According to RPA@r2SCAN, TiIrRhSn [I-4m2] has an energy of mixing from TiRh2Sn and TiIr2Sn in the I4/mmm structure of -12.55 meV/atom.